{"compound": "La3AlCl3", "space_group": "Pm-3m", "method": "PBEsol, harmonic", "ratio of upper to lower edge frequency of the lowest phonon band gap (PBEsol, 1 if no gap)": 1.27, "E_ZPE from PBEsol phonons [meV/atom]": 27.0, "phonon entropy at 298 K calculated with the PBEsol functional [J/(mol K)]": 265.3, "constant-volume heat capacity at 298 K (PBEsol, harmonic approximation) [J/(mol K)]": 165.9}